Calculated properties

## triclinic C2H4N2O4 (space group P-1, No. 2)
r2SCAN+rVV10 results
shear modulus: 6.6 GPa
elastic modulus (E): 17.3 GPa
negative ratio of transverse to axial strain: 0.32
ρ: 1.79 g/cc
modulus of hydrostatic compression: 14.8 GPa
universal anisotropy: 6.6

## cubic CdSc3N (space group Pm-3m, No. 221)
r2SCAN meta-GGA results
shear modulus: 88 GPa
elastic modulus (E): 209 GPa

## orthorhombic AlAgCa (space group Imma, No. 74)
r2SCAN meta-GGA results
shear modulus: 38.6 GPa
elastic modulus (E): 96.2 GPa
negative ratio of transverse to axial strain: 0.25
ρ: 4.58 g/cc
modulus of hydrostatic compression: 63.5 GPa
universal anisotropy: 0.16

## orthorhombic AlFe2Sm (space group Pmma, No. 51)
r2SCAN meta-GGA results
shear modulus: 50 GPa
elastic modulus (E): 126 GPa

## monoclinic V5Ba5O14 (space group C2, No. 5)
r2SCAN+U results
shear modulus: 50.0 GPa
elastic modulus (E): 129 GPa
negative ratio of transverse to axial strain: 0.29
ρ: 5.57 g/cc
modulus of hydrostatic compression: 104 GPa
universal anisotropy: 0.33

## Ni3Pt7B (space group P3m1)
r2SCAN meta-GGA results
shear modulus: 74 GPa
elastic modulus (E): 201 GPa

## Ag2Au3S3 (space group C2)
r2SCAN+rVV10 results
shear modulus: 10.1 GPa
elastic modulus (E): 28.1 GPa
negative ratio of transverse to axial strain: 0.39
ρ: 8.55 g/cc
modulus of hydrostatic compression: 35.1 GPa
universal anisotropy: 5.1

## rhombohedral AlSc3O6 (space group R3, No. 146)
r2SCAN meta-GGA results
shear modulus: 97 GPa
elastic modulus (E): 251 GPa